| Compound | Symmetry | Theory | Maximum spin moment within an atomic sphere [μB] | Energy of the lowest competing magnetic order relative to the lowest altermagnetic order [meV per magnetic atom] |
|---|---|---|---|---|
| Br6CuMn2 | #72 | r2SCAN+U+rVV10 | 4.39 | -41 |